Computed values

When wurtz-kesterite Li2ZnGeSe4 is calculated with r2SCAN meta-GGA, the upper limit of the phonon spectrum is 376 1/cm, the maximum ω_LO(Γ) is 376 1/cm, the mean phonon frequency is 192 1/cm, the first-moment Debye temperature is 369 K, the largest gap in the vibrational density of states (VDOS) is 43 1/cm and the phonon zero-point energy E_ZP is 35.8 meV per atom.